Calculated properties

compound & space group & functional & thermoelectric power of the undoped crystal at 900 K with density-of-states scattering [uV/K] \\
\hline
rhombohedral ordered Cd$_{0.2}$Zn$_{0.8}$Se & R3m & HSE06 + SOC & -1001 \\